Simulation summary

With DFT (r2SCAN), we obtain for PdAlO2 in P63/mmc, #194 a ρ(300 K) of 4.0 uOhm cm.
With DFT (r2SCAN), we obtain for tungsten-cobalt-zirconium-silicon glass (68 at.% W, 12 at.% Co, 8 at.% Zr and 12 at.% Si) (remark: a learned potential made the glass) a harmonic specific heat at 500 K of 0.171 J g⁻¹ K⁻¹ and a harmonic specific heat at 600 K of 0.172 J g⁻¹ K⁻¹.
Calculations on mobile electrons in BaZnCr2O8 in R-3, #148 with HSE06 with spin–orbit coupling (remark: The electrons are so heavy that they may hop rather than move in bands, which the calculation assumes) yield a thermopower at 600 K for a doping level of 1e+18 cm⁻³ of -807 μV K⁻¹, a thermopower at 600 K for a doping level of 1e+19 cm⁻³ of -609 μV K⁻¹, a thermopower at 600 K for a doping level of 1e+20 cm⁻³ of -410 μV K⁻¹ and a thermopower at 600 K for a doping level of 1e+21 cm⁻³ of -212 μV K⁻¹.
With r2SCAN+U, we obtain for Ca3YTi4O12 in Pm, #6 a V/N of 11.2 A^3/atom.
Calculations on GdRbO2 in R-3m, #166 with hybrid DFT (HSE06) yield a largest local magnetic moment (spin contribution) of 6.943 μB.
With r2SCAN+rVV10, we obtain for C:H glass (39 at.% H, 1.680 g/cm3) (remark: a learned potential made the glass) a Young modulus of 89.333 GPa, an average CN of 3.243, a mean bond length ⟨d⟩ of 1.437 Å, an energy of formation ΔEf of 0.146 eV/atom and a calculated pressure of 3.490 GPa.
Calculations on La2MgAu3Zn4 in P-4m2 with DFT (r2SCAN) yield a density of states at the Fermi level with spin-orbit coupling of 0.60 per eV per atom.
With r2SCAN with HSE06 band edges, we obtain for Li on Ca's site in CaZn(CO3)2 in R-3 (remark: further charges may be stable) a 0–0 transition energy for electron capture starting from charge state 0 of 4.71 eV, a structural relaxation energy after a defect of charge 0 captures an electron of 1.41 eV, a ⟨ħω⟩ (e⁻ capture, initial q = 0) of 85 meV, a lower limit of the Huang-Rhys parameter for electron capture at q = 0 of 16.6, a classical ΔEb for nonradiative electron capture at charge 0 of 1.93 eV and an emission peak energy for radiative electron capture in charge state 0 of 3.30 eV.